{"compound": "W4MoO12", "space_group": "I4/mmm, tetragonal", "method": "r2SCAN", "net magnetization [μ_B/atom]": 0.15}